Simulation summary

| compound | symmetry | system | method | adsorption energy E_ads of CO calculated using HSE06 with the D4 dispersion correction [eV] |
|---|---|---|---|---|
| triclinic PdBi₁₄Br₁₆ | P1̄ | (11̄0) surface plane | the study of adsorption in HSE06+D4 (starting from r2SCAN+rVV10's structures) | -0.19 |